We ran DFT (PBEsol) on TiSi3O8 [P2/m] (+1% biaxial strain in the (001) plane) and found that its m$_h$* (harmonic average over directions) is 1.500 m_e, its strain-induced change in total energy is 2.483 meV atom⁻¹ and its average of the two in-plane principal stresses (tension taken as positive) is 4.796 GPa.

When monoclinic As1 Li1 S1 Se1 [Cm, no. 8] ((100) plane strained biaxially by +1%, remaining dimensions unchanged) is calculated with DFT (PBEsol), the m$_h$* (harmonic average over directions) is 0.233 m_e and the median ħω of optical transitions is 1.168 eV.

When monoclinic C5H5ClIAs [P21/m, monoclinic] is calculated with PBEsol+D3(BJ) (remark: doubtful), the m$_h$* (harmonic average over directions) is 1.901 m_e.

When Bi2STeBr2 [P3m1] is calculated with optPBE-vdW, the m$_h$* (harmonic average over directions) is 1.476 m_e, the modulus of rigidity (Hill average) is 10.02 GPa, the aggregate Young's modulus Y (VRH) is 25.63 GPa, the C$_{11}$ is 48.38 GPa and the C$_{12}$ is 18.05 GPa.

We ran HSE06 hybrid DFT on monoclinic Ge3 Si3 Sn2 [Cm, no. 8] and found that its m$_h$* (harmonic average over directions) is 0.118 m_e, its modulus of rigidity (Hill average) is 49.82 GPa, its aggregate Young's modulus Y (VRH) is 121.3 GPa, its highest Γ-point phonon frequency of the simulation cell is 471.4 cm⁻¹, its energy of mixing ΔE$_{mix}$ (reference states: SnSi$_3$ and SnGe$_3$, both in space group Cm) is -3.267 meV atom⁻¹ and its VRH Poisson's ratio is 0.218.

When BAl2P2As [I-4m2] is calculated with mTASK, the m$_h$* (harmonic average over directions) is 0.321 m_e.

We ran r2SCAN+D3(BJ) on MgZn2Sc2O6 [R3m] and found that its m$_h$* (harmonic average over directions) is 1.035 m_e.

We ran mTASK on MgInAlSe4 [I-4] (remark: doubtful) and found that its m$_h$* (harmonic average over directions) is 1.602 m_e.